Simulation summary

With r²SCAN+rVV10, we obtain for Ca2RhP (space group R3m) an unscreened Drude plasma energy of 4.05 eV, a smallest principal Drude plasma energy ħω_p of 1.09 eV, a lowest plasmon energy of 3.73 eV, a transparency window width above the plasmon energy of 0.00 eV, a plasmonic figure of merit −ε′/ε″ at 633 nm of 0.50 and a solar absorptance of an opaque sample of 43 %.

Calculations on O4PbPd2 (space group I4_1/a) with DFT (r2SCAN) yield an unscreened Drude plasma energy of 2.36 eV, a smallest principal Drude plasma energy ħω_p of 1.66 eV, a solar absorptance of an opaque sample of 63 %, a luminous transmittance T_lum for a 10 nm thin film of 34 %, a spectral width of the hyperbolic regime of 0.00 eV and an average interband ε₂ between 800 and 2500 nm of 4.2.

Calculations on Ca2MgZn (space group P4/mmm) with DFT (r2SCAN) yield an unscreened Drude plasma energy of 5.64 eV, a smallest principal Drude plasma energy ħω_p of 5.43 eV, a lowest plasmon energy of 10.72 eV, a plasmonic figure of merit −ε′/ε″ at 633 nm of 0.35, a solar absorptance of an opaque sample of 32 % and a luminous transmittance T_lum for a 10 nm thin film of 35 %.

Calculations on Hf2Ni2Sn (space group P4_2/mnm) with DFT (r2SCAN) yield an unscreened Drude plasma energy of 2.41 eV, a smallest principal Drude plasma energy ħω_p of 2.18 eV, a lowest plasmon energy of 16.73 eV, a solar absorptance of an opaque sample of 43 %, a luminous transmittance T_lum for a 10 nm thin film of 19 % and a spectral width of the hyperbolic regime of 0.00 eV.

Calculations on In5Mg6 (space group Cmmm) with DFT (r2SCAN) yield an unscreened Drude plasma energy of 6.42 eV, a smallest principal Drude plasma energy ħω_p of 5.99 eV, a lowest plasmon energy of 11.34 eV, a plasmonic figure of merit −ε′/ε″ at 633 nm of 0.93, a solar absorptance of an opaque sample of 20 % and a luminous transmittance T_lum for a 10 nm thin film of 14 %.

With DFT (r2SCAN), we obtain for V3W2 (space group C2/m) an unscreened Drude plasma energy of 5.74 eV, a smallest principal Drude plasma energy ħω_p of 5.47 eV, a lowest plasmon energy of 10.76 eV, a plasmonic figure of merit −ε′/ε″ at 633 nm of 0.00, a solar absorptance of an opaque sample of 36 % and a luminous transmittance T_lum for a 10 nm thin film of 18 %.

Calculations on In5IrSc6 (space group Immm) with DFT (r2SCAN) yield an unscreened Drude plasma energy of 2.83 eV, a smallest principal Drude plasma energy ħω_p of 2.64 eV, a lowest plasmon energy of 12.96 eV, a solar absorptance of an opaque sample of 46 %, a luminous transmittance T_lum for a 10 nm thin film of 25 % and a spectral width of the hyperbolic regime of 0.00 eV.

With DFT (r2SCAN), we obtain for Al2AuHf (space group P4/mmm) an unscreened Drude plasma energy of 5.52 eV, a smallest principal Drude plasma energy ħω_p of 5.34 eV, a lowest plasmon energy of 16.72 eV, a solar absorptance of an opaque sample of 44 %, a luminous transmittance T_lum for a 10 nm thin film of 26 % and a spectral width of the hyperbolic regime of 0.00 eV.

With DFT (r2SCAN), we obtain for AgGaLa2 (space group P4/mmm) an unscreened Drude plasma energy of 3.69 eV, a smallest principal Drude plasma energy ħω_p of 3.32 eV, a lowest plasmon energy of 10.88 eV, a plasmonic figure of merit −ε′/ε″ at 633 nm of 0.36, a solar absorptance of an opaque sample of 39 % and a luminous transmittance T_lum for a 10 nm thin film of 27 %.

With r²SCAN+rVV10, we obtain for BaPdSb2 (space group Cmcm) an unscreened Drude plasma energy of 3.59 eV, a smallest principal Drude plasma energy ħω_p of 2.09 eV, a lowest plasmon energy of 11.40 eV, a plasmonic figure of merit −ε′/ε″ at 633 nm of 0.10, a solar absorptance of an opaque sample of 46 % and a luminous transmittance T_lum for a 10 nm thin film of 39 %.

Calculations on MnSiTb (space group Pnma) with DFT (r2SCAN) yield an unscreened Drude plasma energy of 1.84 eV, a smallest principal Drude plasma energy ħω_p of 1.53 eV, a lowest plasmon energy of 15.73 eV, a solar absorptance of an opaque sample of 50 %, a luminous transmittance T_lum for a 10 nm thin film of 28 % and a spectral width of the hyperbolic regime of 0.00 eV.

Calculations on Ca4In3Al (space group P4/mmm) with DFT (r2SCAN) yield an unscreened Drude plasma energy of 5.89 eV, a smallest principal Drude plasma energy ħω_p of 5.59 eV, a lowest plasmon energy of 10.84 eV, a plasmonic figure of merit −ε′/ε″ at 633 nm of 0.76, a solar absorptance of an opaque sample of 33 % and a luminous transmittance T_lum for a 10 nm thin film of 36 %.

With DFT (r2SCAN), we obtain for Nb6Mo5Si (space group Immm) an unscreened Drude plasma energy of 4.26 eV, a smallest principal Drude plasma energy ħω_p of 3.97 eV, a lowest plasmon energy of 15.27 eV, a plasmonic figure of merit −ε′/ε″ at 633 nm of 0.02, a solar absorptance of an opaque sample of 36 % and a luminous transmittance T_lum for a 10 nm thin film of 14 %.

With DFT (r2SCAN), we obtain for Y3Co4Al12 (space group P63/mmc) an unscreened Drude plasma energy of 2.03 eV, a smallest principal Drude plasma energy ħω_p of 1.91 eV, a lowest plasmon energy of 16.39 eV, a solar absorptance of an opaque sample of 46 %, a luminous transmittance T_lum for a 10 nm thin film of 19 % and a spectral width of the hyperbolic regime of 0.00 eV.

With DFT (r2SCAN), we obtain for RhPd2Au (space group R-3m) an unscreened Drude plasma energy of 6.22 eV, a smallest principal Drude plasma energy ħω_p of 5.52 eV, a plasmonic figure of merit −ε′/ε″ at 633 nm of 0.67, a solar absorptance of an opaque sample of 27 %, a luminous transmittance T_lum for a 10 nm thin film of 20 % and a spectral width of the hyperbolic regime of 0.00 eV.

Calculations on Mn3Si (space group I4/mmm) with DFT (r2SCAN) yield an unscreened Drude plasma energy of 3.80 eV, a smallest principal Drude plasma energy ħω_p of 3.28 eV, a lowest plasmon energy of 19.05 eV, a solar absorptance of an opaque sample of 46 %, a luminous transmittance T_lum for a 10 nm thin film of 20 % and a spectral width of the hyperbolic regime of 0.00 eV.

Calculations on Rh3PdGa2 (space group Pmc21) with DFT (r2SCAN) yield an unscreened Drude plasma energy of 2.58 eV, a smallest principal Drude plasma energy ħω_p of 2.17 eV, a lowest plasmon energy of 19.56 eV, a plasmonic figure of merit −ε′/ε″ at 633 nm of 0.37, a solar absorptance of an opaque sample of 34 % and a luminous transmittance T_lum for a 10 nm thin film of 19 %.

Calculations on Sr2Au5Al3 (space group Ibam) with DFT (r2SCAN) yield an unscreened Drude plasma energy of 3.97 eV, a smallest principal Drude plasma energy ħω_p of 3.65 eV, a lowest plasmon energy of 8.65 eV, a plasmonic figure of merit −ε′/ε″ at 633 nm of 0.93, a solar absorptance of an opaque sample of 27 % and a luminous transmittance T_lum for a 10 nm thin film of 32 %.

Calculations on AgAl4Y5 (space group P4/mmm) with DFT (r2SCAN) yield an unscreened Drude plasma energy of 2.90 eV, a smallest principal Drude plasma energy ħω_p of 1.99 eV, a lowest plasmon energy of 13.00 eV, a plasmonic figure of merit −ε′/ε″ at 633 nm of 0.05, a solar absorptance of an opaque sample of 42 % and a luminous transmittance T_lum for a 10 nm thin film of 19 %.

With DFT (r2SCAN), we obtain for BaCuGaGe2 (space group I-4m2) an unscreened Drude plasma energy of 3.11 eV, a smallest principal Drude plasma energy ħω_p of 2.68 eV, a lowest plasmon energy of 12.96 eV, a solar absorptance of an opaque sample of 44 %, a luminous transmittance T_lum for a 10 nm thin film of 19 % and a spectral width of the hyperbolic regime of 0.00 eV.

Calculations on Ni3Cu3Zn2 (space group Pmmm) with DFT (r2SCAN) yield an unscreened Drude plasma energy of 5.31 eV, a smallest principal Drude plasma energy ħω_p of 4.65 eV, a lowest plasmon energy of 10.77 eV, a plasmonic figure of merit −ε′/ε″ at 633 nm of 0.43, a solar absorptance of an opaque sample of 34 % and a luminous transmittance T_lum for a 10 nm thin film of 24 %.

Calculations on Ge3Zr (space group Cmcm) with DFT (r2SCAN) yield an unscreened Drude plasma energy of 4.14 eV, a smallest principal Drude plasma energy ħω_p of 2.73 eV, a lowest plasmon energy of 18.11 eV, a solar absorptance of an opaque sample of 38 %, a luminous transmittance T_lum for a 10 nm thin film of 14 % and a spectral width of the hyperbolic regime of 0.00 eV.

With DFT (r2SCAN), we obtain for Cu2InMnS4 (space group I-42m) an unscreened Drude plasma energy of 2.42 eV, a lowest plasmon energy of 1.24 eV, a transparency window width above the plasmon energy of 1.22 eV, a solar absorptance of an opaque sample of 73 %, a luminous transmittance T_lum for a 10 nm thin film of 85 % and a spectral width of the hyperbolic regime of 0.00 eV.

Calculations on B2 AlSc with DFT (r2SCAN) yield an unscreened Drude plasma energy of 3.66 eV, a lowest plasmon energy of 14.55 eV, a plasmonic figure of merit −ε′/ε″ at 633 nm of 0.04, a solar absorptance of an opaque sample of 44 %, a luminous transmittance T_lum for a 10 nm thin film of 17 % and an average interband ε₂ between 800 and 2500 nm of 18.